Calculated properties

[r²SCAN+rVV10] trigonal Ba2SrBr6 (#147): formation energy = -2.51 eV per atom
[r²SCAN+rVV10] Cs2Pd3Bi3 (P-6m2): formation energy = -0.36 eV per atom